Computed values

orthorhombic ordered Ga0.8Al0.2P0.4As0.6 in No. 44 by DFT (PBEsol) -> unit cell volume 433.4 Å³, number of atoms in the cell 20
tetragonal AgGaSeTe in No. 123 by PBE+D4 -> unit-cell volume 88.62 Å³, number of formula units Z 1
Be2SiC2 in P-4m2 by r²SCAN+rVV10 -> unit cell volume 40.45 Å³, number of formula units Z 1
rhombohedral LiAu in No. 166 by PET-MAD-S 1.6 (machine-learned potential) -> unit cell volume (hexagonal axes, 6 atoms) 93.31 Å³
monoclinic NaFeO2 in No. 12 by DFT (PBE) -> volume of the unit cell 86.85 Å³, number of atoms in the cell 8, volume per atom 10.86 Å³
orthorhombic AuF4 in No. 43 by HSE06+D3 -> unit cell volume 554.0 Å³, number of atoms in the cell 40
orthorhombic Fr5NbO4F2 in No. 38 by r²SCAN+rVV10 -> unit cell volume 655.7 Å³, number of atoms in the cell 24, volume per atom 27.32 Å³
monoclinic Sc3Ag2Zn4 in No. 12 by r2SCAN meta-GGA -> volume of the conventional unit cell (Z = 2) 320.0 Å³, volume per atom 17.78 Å³